Calculated properties

rhombohedral Ba6Os2ON6 in R-3
functional: DFT-r2SCAN
principal EFG component Vzz at the Ba site: -8.03 ×10²¹ V/m²
quadrupole asymmetry parameter for barium: 0.68
magnitude of the Ba quadrupole coupling constant: 45.8 MHz
highest pure quadrupole resonance frequency of barium: 24.6 MHz
principal EFG component Vzz at the O site: 0.34 ×10²¹ V/m²
quadrupole asymmetry parameter for oxygen: 0.25

tetragonal Ti2FePdBi2 in I-42d
functional: DFT-r2SCAN
principal EFG component Vzz at the Bi site: -9.24 ×10²¹ V/m²
quadrupole asymmetry parameter for bismuth: 0.90
magnitude of the Bi quadrupole coupling constant: 94.3 MHz
highest pure quadrupole resonance frequency of bismuth: 14.6 MHz